DFT results

At the DFT (PBEsol) level, PtPd2Sn (P4/mmm, #123) shows a volume of the conventional unit cell (Z = 1) of 63.22 Å³. According to revTPSS, cubic cadmium(II) telluride has a volume of the conventional unit cell of 281.0 Å³, a number of atoms in the cell of 8 and a volume per atom of 35.12 Å³. According to DFT (PBEsol), MgSiO3 (magnesium metasilicate) (C2/m, #12) has a volume of the conventional unit cell (20 atoms) of 183.4 Å³ and a volume per atom of 9.171 Å³. According to r2SCAN+rVV10, Na3Tl2I5 (R-3m, #166) has a volume of the conventional unit cell (hexagonal axes, Z = 3) of 1091 Å³. At the PET-OMat-S (machine-learned potential) level, CO2 (carbon dioxide) (C2/c, #15) shows a volume of the conventional unit cell of 344.6 Å³, a number of formula units Z of 16 and a volume per atom of 7.179 Å³. At the r2SCAN meta-GGA level, Ca3Rh4Sn4 (I-43m) shows a volume of the conventional unit cell of 508.9 Å³, a number of atoms in the cell of 22 and a volume per atom of 23.13 Å³. At the r2SCAN+U level, Fe2VO4(AsO4) (Amm2, #38) shows a volume of the conventional unit cell of 283.7 Å³, a number of formula units Z of 2 and a volume per atom of 11.82 Å³. At the r2SCAN meta-GGA level, chalcopyrite zinc silicon diarsenide shows a volume of the conventional unit cell (Z = 4) of 343.4 Å³. At the rVV10 level, HfZrTiSe5S (Cm, #8) shows a volume of the conventional unit cell of 440.2 Å³ and a number of atoms in the cell of 18. At the HISS level, Pd5PtGe3 (Amm2, #38) shows a volume of the conventional unit cell (18 atoms) of 267.4 Å³. At the PET-OMat-S (machine-learned potential) level, Co2Pt6Ni (Fmmm, #69) shows a volume of the conventional unit cell of 509.4 Å³, a number of formula units Z of 4 and a volume per atom of 14.15 Å³. According to DFT (PBEsol), AgAlSe2 (silver aluminum diselenide) (Pmn2_1, #31) has a volume of the conventional unit cell (8 atoms) of 194.1 Å³.